crystal, space group, functional, remark, energy of mixing from WMo3 and CoMo3 in the Immm structure [meV/atom]
CoWMo6, C2/m, EAM (force field), not the ground state; doubtful: the cell and its end members may not have kept one structure, 16.45